Crystal  Space group  Case  Functional  Ru Mössbauer isomer shift with respect to ruthenium metal [mm/s]  eQV_zz(Ru) [mm/s]
TaRuRhAl  #216  99Ru Mössbauer resonance  r2SCAN meta-GGA  -0.22  0.00